W₂BiAgO₈ (No. 12), mobile electrons | HSE06+SOC | Seebeck coefficient at room temperature and a carrier concentration of 1e+18 cm⁻³ -570 μV K⁻¹ | Seebeck coefficient at room temperature and a carrier concentration of 1e+19 cm⁻³ -373 μV K⁻¹ | Seebeck coefficient at room temperature and a carrier concentration of 1e+20 cm⁻³ -182 μV K⁻¹ | Seebeck coefficient at room temperature and a carrier concentration of 1e+21 cm⁻³ -49 μV K⁻¹
Sr3Ca3As4P2 (P-62m), electrons | r2SCAN+SOC (remark: The undoped crystal's own electrons and holes change the coefficient by 10 μV/K or more up to 10¹⁸ per cm³ at 600 K and up to 10¹⁹ at 900 K, and the second set's often at heavier doping and lower temperature too. Those values hang on the gap, and on giving electrons and holes the same relaxation time. r2SCAN usually makes a gap too narrow. HSE06 gives these bands a gap of 0.65 eV) | Seebeck coefficient at room temperature and a carrier concentration of 1e+18 cm⁻³ -432 μV K⁻¹ | Seebeck coefficient at room temperature and a carrier concentration of 1e+19 cm⁻³ -242 μV K⁻¹ | Seebeck coefficient at room temperature and a carrier concentration of 1e+20 cm⁻³ -97 μV K⁻¹ | Seebeck coefficient at room temperature and a carrier concentration of 1e+21 cm⁻³ -48 μV K⁻¹
HgAg₂SiTe₃Se (No. 8), p-type conduction | HSE06+SOC | Seebeck coefficient at room temperature and a carrier concentration of 1e+18 cm⁻³ 364 μV K⁻¹ | Seebeck coefficient at room temperature and a carrier concentration of 1e+19 cm⁻³ 186 μV K⁻¹ | Seebeck coefficient at room temperature and a carrier concentration of 1e+20 cm⁻³ 76 μV K⁻¹ | Seebeck coefficient at room temperature and a carrier concentration of 1e+21 cm⁻³ 42 μV K⁻¹
Li₃OBr antiperovskite, p-type conduction | HSE06+SOC | Seebeck coefficient at room temperature and a carrier concentration of 1e+18 cm⁻³ 668 μV K⁻¹ | Seebeck coefficient at room temperature and a carrier concentration of 1e+19 cm⁻³ 470 μV K⁻¹ | Seebeck coefficient at room temperature and a carrier concentration of 1e+20 cm⁻³ 282 μV K⁻¹ | Seebeck coefficient at room temperature and a carrier concentration of 1e+21 cm⁻³ 129 μV K⁻¹
CaGe₂ (No. 186), p-type conduction | HSE06+SOC | Seebeck coefficient at room temperature and a carrier concentration of 1e+18 cm⁻³ -33 μV K⁻¹ | Seebeck coefficient at room temperature and a carrier concentration of 1e+19 cm⁻³ -33 μV K⁻¹ | Seebeck coefficient at room temperature and a carrier concentration of 1e+20 cm⁻³ -28 μV K⁻¹
C₁₀H₁₆Ag₂I₄N₄ (No. 2), mobile electrons | HSE06+SOC | Seebeck coefficient at room temperature and a carrier concentration of 1e+18 cm⁻³ -588 μV K⁻¹ | Seebeck coefficient at room temperature and a carrier concentration of 1e+19 cm⁻³ -391 μV K⁻¹ | Seebeck coefficient at room temperature and a carrier concentration of 1e+20 cm⁻³ -204 μV K⁻¹ | Seebeck coefficient at room temperature and a carrier concentration of 1e+21 cm⁻³ -56 μV K⁻¹
Sn7GeO16 (Immm), holes | HSE06+SOC | Seebeck coefficient at room temperature and a carrier concentration of 1e+18 cm⁻³ 546 μV K⁻¹ | Seebeck coefficient at room temperature and a carrier concentration of 1e+19 cm⁻³ 349 μV K⁻¹ | Seebeck coefficient at room temperature and a carrier concentration of 1e+20 cm⁻³ 165 μV K⁻¹ | Seebeck coefficient at room temperature and a carrier concentration of 1e+21 cm⁻³ 48 μV K⁻¹
SnGa₂MgN₄ (No. 121), p-type conduction | HSE06+SOC | Seebeck coefficient at room temperature and a carrier concentration of 1e+18 cm⁻³ 634 μV K⁻¹ | Seebeck coefficient at room temperature and a carrier concentration of 1e+19 cm⁻³ 436 μV K⁻¹ | Seebeck coefficient at room temperature and a carrier concentration of 1e+20 cm⁻³ 248 μV K⁻¹ | Seebeck coefficient at room temperature and a carrier concentration of 1e+21 cm⁻³ 95 μV K⁻¹
Sb2Se2S (R3m), holes | HSE06+SOC | Seebeck coefficient at room temperature and a carrier concentration of 1e+18 cm⁻³ 437 μV K⁻¹ | Seebeck coefficient at room temperature and a carrier concentration of 1e+19 cm⁻³ 256 μV K⁻¹ | Seebeck coefficient at room temperature and a carrier concentration of 1e+20 cm⁻³ 152 μV K⁻¹ | Seebeck coefficient at room temperature and a carrier concentration of 1e+21 cm⁻³ 52 μV K⁻¹
InGeS₃ (No. 12), p-type conduction | r2SCAN+SOC (remark: The undoped crystal's own electrons and holes change the coefficient by 10 μV/K or more up to 10¹⁹ per cm³ at 900 K, and the second set's often at heavier doping and lower temperature too. Those values hang on the gap, and on giving electrons and holes the same relaxation time. r2SCAN usually makes a gap too narrow. HSE06 gives these bands a gap of 1.41 eV) | Seebeck coefficient at room temperature and a carrier concentration of 1e+18 cm⁻³ 614 μV K⁻¹ | Seebeck coefficient at room temperature and a carrier concentration of 1e+19 cm⁻³ 416 μV K⁻¹ | Seebeck coefficient at room temperature and a carrier concentration of 1e+20 cm⁻³ 225 μV K⁻¹ | Seebeck coefficient at room temperature and a carrier concentration of 1e+21 cm⁻³ 56 μV K⁻¹
BaPdO3 (P63mc), holes | HSE06+SOC | Seebeck coefficient at room temperature and a carrier concentration of 1e+18 cm⁻³ 767 μV K⁻¹ | Seebeck coefficient at room temperature and a carrier concentration of 1e+19 cm⁻³ 568 μV K⁻¹ | Seebeck coefficient at room temperature and a carrier concentration of 1e+20 cm⁻³ 370 μV K⁻¹ | Seebeck coefficient at room temperature and a carrier concentration of 1e+21 cm⁻³ 170 μV K⁻¹
MgBaO₂ (No. 152), mobile electrons | r2SCAN+SOC | Seebeck coefficient at room temperature and a carrier concentration of 1e+18 cm⁻³ -394 μV K⁻¹ | Seebeck coefficient at room temperature and a carrier concentration of 1e+19 cm⁻³ -204 μV K⁻¹ | Seebeck coefficient at room temperature and a carrier concentration of 1e+20 cm⁻³ -64 μV K⁻¹
Zn₃YN₃ (No. 194), mobile electrons | HSE06+SOC | Seebeck coefficient at room temperature and a carrier concentration of 1e+18 cm⁻³ -285 μV K⁻¹ | Seebeck coefficient at room temperature and a carrier concentration of 1e+19 cm⁻³ -113 μV K⁻¹ | Seebeck coefficient at room temperature and a carrier concentration of 1e+20 cm⁻³ -33 μV K⁻¹
Al₁₄Ca₁₁O₃₂ (No. 5), mobile electrons | HSE06+SOC | Seebeck coefficient at room temperature and a carrier concentration of 1e+18 cm⁻³ -414 μV K⁻¹ | Seebeck coefficient at room temperature and a carrier concentration of 1e+19 cm⁻³ -222 μV K⁻¹ | Seebeck coefficient at room temperature and a carrier concentration of 1e+20 cm⁻³ -72 μV K⁻¹
Zn₅Te₄Se (No. 156), p-type conduction | HSE06+SOC | Seebeck coefficient at room temperature and a carrier concentration of 1e+18 cm⁻³ 333 μV K⁻¹ | Seebeck coefficient at room temperature and a carrier concentration of 1e+19 cm⁻³ 144 μV K⁻¹ | Seebeck coefficient at room temperature and a carrier concentration of 1e+20 cm⁻³ 56 μV K⁻¹
SrGaAlS4 (P4/nbm), electrons | r2SCAN+SOC | Seebeck coefficient at room temperature and a carrier concentration of 1e+18 cm⁻³ -384 μV K⁻¹ | Seebeck coefficient at room temperature and a carrier concentration of 1e+19 cm⁻³ -195 μV K⁻¹ | Seebeck coefficient at room temperature and a carrier concentration of 1e+20 cm⁻³ -59 μV K⁻¹
ZnCN₂ (No. 122), p-type conduction | r2SCAN+SOC | Seebeck coefficient at room temperature and a carrier concentration of 1e+18 cm⁻³ 720 μV K⁻¹ | Seebeck coefficient at room temperature and a carrier concentration of 1e+19 cm⁻³ 521 μV K⁻¹ | Seebeck coefficient at room temperature and a carrier concentration of 1e+20 cm⁻³ 323 μV K⁻¹ | Seebeck coefficient at room temperature and a carrier concentration of 1e+21 cm⁻³ 129 μV K⁻¹
elpasolite-type N₂H₈NaGaF₆, p-type conduction | r2SCAN+SOC (remark: The holes are so heavy that they may hop rather than move in bands, which the calculation assumes) | Seebeck coefficient at room temperature and a carrier concentration of 1e+18 cm⁻³ 839 μV K⁻¹ | Seebeck coefficient at room temperature and a carrier concentration of 1e+19 cm⁻³ 640 μV K⁻¹ | Seebeck coefficient at room temperature and a carrier concentration of 1e+20 cm⁻³ 442 μV K⁻¹ | Seebeck coefficient at room temperature and a carrier concentration of 1e+21 cm⁻³ 244 μV K⁻¹
Al₅P₃Se₃ (No. 25), p-type conduction | HSE06+SOC | Seebeck coefficient at room temperature and a carrier concentration of 1e+18 cm⁻³ 551 μV K⁻¹ | Seebeck coefficient at room temperature and a carrier concentration of 1e+19 cm⁻³ 353 μV K⁻¹ | Seebeck coefficient at room temperature and a carrier concentration of 1e+20 cm⁻³ 159 μV K⁻¹ | Seebeck coefficient at room temperature and a carrier concentration of 1e+21 cm⁻³ 30 μV K⁻¹
PdCaSeO₆ (No. 149), p-type conduction | HSE06+SOC | Seebeck coefficient at room temperature and a carrier concentration of 1e+18 cm⁻³ 662 μV K⁻¹ | Seebeck coefficient at room temperature and a carrier concentration of 1e+19 cm⁻³ 465 μV K⁻¹ | Seebeck coefficient at room temperature and a carrier concentration of 1e+20 cm⁻³ 273 μV K⁻¹ | Seebeck coefficient at room temperature and a carrier concentration of 1e+21 cm⁻³ 125 μV K⁻¹
Cd₂Mg₂Te₃Se (No. 5), mobile electrons | HSE06+SOC | Seebeck coefficient at room temperature and a carrier concentration of 1e+18 cm⁻³ -262 μV K⁻¹ | Seebeck coefficient at room temperature and a carrier concentration of 1e+19 cm⁻³ -100 μV K⁻¹ | Seebeck coefficient at room temperature and a carrier concentration of 1e+20 cm⁻³ -26 μV K⁻¹
Sr6Y2Al4O15 (C2), holes | r2SCAN+SOC (remark: The holes are so heavy that they may hop rather than move in bands, which the calculation assumes) | Seebeck coefficient at room temperature and a carrier concentration of 1e+18 cm⁻³ 691 μV K⁻¹ | Seebeck coefficient at room temperature and a carrier concentration of 1e+19 cm⁻³ 493 μV K⁻¹ | Seebeck coefficient at room temperature and a carrier concentration of 1e+20 cm⁻³ 301 μV K⁻¹ | Seebeck coefficient at room temperature and a carrier concentration of 1e+21 cm⁻³ 138 μV K⁻¹
CaSeO₃ (No. 14), p-type conduction | HSE06+SOC | Seebeck coefficient at room temperature and a carrier concentration of 1e+18 cm⁻³ 750 μV K⁻¹ | Seebeck coefficient at room temperature and a carrier concentration of 1e+19 cm⁻³ 552 μV K⁻¹ | Seebeck coefficient at room temperature and a carrier concentration of 1e+20 cm⁻³ 354 μV K⁻¹ | Seebeck coefficient at room temperature and a carrier concentration of 1e+21 cm⁻³ 164 μV K⁻¹
GaCuSe₂ (No. 156), mobile electrons | r2SCAN+SOC (remark: The undoped crystal's own electrons and holes change the coefficient by 10 μV/K or more up to 10²⁰ per cm³ at 300 K, up to 10²⁰ at 600 K and up to 10²¹ at 900 K, and the second set's often at heavier doping and lower temperature too. Those values hang on the overlap, and on giving electrons and holes the same relaxation time. r2SCAN can close a real gap. HSE06 gives these bands no gap) | Seebeck coefficient at room temperature and a carrier concentration of 1e+18 cm⁻³ -29 μV K⁻¹ | Seebeck coefficient at room temperature and a carrier concentration of 1e+19 cm⁻³ -30 μV K⁻¹ | Seebeck coefficient at room temperature and a carrier concentration of 1e+20 cm⁻³ -37 μV K⁻¹ | Seebeck coefficient at room temperature and a carrier concentration of 1e+21 cm⁻³ -35 μV K⁻¹
CsAs₃O₈ (No. 15), p-type conduction | HSE06+SOC | Seebeck coefficient at room temperature and a carrier concentration of 1e+18 cm⁻³ 633 μV K⁻¹ | Seebeck coefficient at room temperature and a carrier concentration of 1e+19 cm⁻³ 436 μV K⁻¹ | Seebeck coefficient at room temperature and a carrier concentration of 1e+20 cm⁻³ 242 μV K⁻¹ | Seebeck coefficient at room temperature and a carrier concentration of 1e+21 cm⁻³ 73 μV K⁻¹
LaAgC₂O₆ (No. 15), mobile electrons | r2SCAN+SOC | Seebeck coefficient at room temperature and a carrier concentration of 1e+18 cm⁻³ -472 μV K⁻¹ | Seebeck coefficient at room temperature and a carrier concentration of 1e+19 cm⁻³ -277 μV K⁻¹ | Seebeck coefficient at room temperature and a carrier concentration of 1e+20 cm⁻³ -108 μV K⁻¹ | Seebeck coefficient at room temperature and a carrier concentration of 1e+21 cm⁻³ -24 μV K⁻¹
CuCsO (No. 63), mobile electrons | r2SCAN+SOC (remark: The undoped crystal's own electrons and holes change the coefficient by 10 μV/K or more up to 10¹⁸ per cm³ at 900 K, and the second set's often at heavier doping and lower temperature too. Those values hang on the gap, and on giving electrons and holes the same relaxation time. r2SCAN usually makes a gap too narrow. HSE06 gives these bands a gap of 2.20 eV) | Seebeck coefficient at room temperature and a carrier concentration of 1e+18 cm⁻³ -537 μV K⁻¹ | Seebeck coefficient at room temperature and a carrier concentration of 1e+19 cm⁻³ -341 μV K⁻¹ | Seebeck coefficient at room temperature and a carrier concentration of 1e+20 cm⁻³ -162 μV K⁻¹ | Seebeck coefficient at room temperature and a carrier concentration of 1e+21 cm⁻³ -44 μV K⁻¹
Na₂PdSe₂O₈ (No. 2), p-type conduction | r2SCAN+SOC (remark: The holes are so heavy that they may hop rather than move in bands, which the calculation assumes) | Seebeck coefficient at room temperature and a carrier concentration of 1e+18 cm⁻³ 796 μV K⁻¹ | Seebeck coefficient at room temperature and a carrier concentration of 1e+19 cm⁻³ 597 μV K⁻¹ | Seebeck coefficient at room temperature and a carrier concentration of 1e+20 cm⁻³ 398 μV K⁻¹ | Seebeck coefficient at room temperature and a carrier concentration of 1e+21 cm⁻³ 195 μV K⁻¹
SnSO4 (P-1), holes | r2SCAN+SOC | Seebeck coefficient at room temperature and a carrier concentration of 1e+18 cm⁻³ 521 μV K⁻¹ | Seebeck coefficient at room temperature and a carrier concentration of 1e+19 cm⁻³ 324 μV K⁻¹ | Seebeck coefficient at room temperature and a carrier concentration of 1e+20 cm⁻³ 143 μV K⁻¹ | Seebeck coefficient at room temperature and a carrier concentration of 1e+21 cm⁻³ 36 μV K⁻¹
V₄SrCs₂O₁₂ (No. 123), p-type conduction | r2SCAN+SOC | Seebeck coefficient at room temperature and a carrier concentration of 1e+18 cm⁻³ 655 μV K⁻¹ | Seebeck coefficient at room temperature and a carrier concentration of 1e+19 cm⁻³ 457 μV K⁻¹ | Seebeck coefficient at room temperature and a carrier concentration of 1e+20 cm⁻³ 263 μV K⁻¹ | Seebeck coefficient at room temperature and a carrier concentration of 1e+21 cm⁻³ 88 μV K⁻¹
ZrOF₂ (No. 29), mobile electrons | HSE06+SOC | Seebeck coefficient at room temperature and a carrier concentration of 1e+18 cm⁻³ -760 μV K⁻¹ | Seebeck coefficient at room temperature and a carrier concentration of 1e+19 cm⁻³ -562 μV K⁻¹ | Seebeck coefficient at room temperature and a carrier concentration of 1e+20 cm⁻³ -364 μV K⁻¹ | Seebeck coefficient at room temperature and a carrier concentration of 1e+21 cm⁻³ -171 μV K⁻¹
SrO2 (C2/c), electrons | r2SCAN+SOC | Seebeck coefficient at room temperature and a carrier concentration of 1e+18 cm⁻³ -571 μV K⁻¹ | Seebeck coefficient at room temperature and a carrier concentration of 1e+19 cm⁻³ -376 μV K⁻¹ | Seebeck coefficient at room temperature and a carrier concentration of 1e+20 cm⁻³ -204 μV K⁻¹ | Seebeck coefficient at room temperature and a carrier concentration of 1e+21 cm⁻³ -129 μV K⁻¹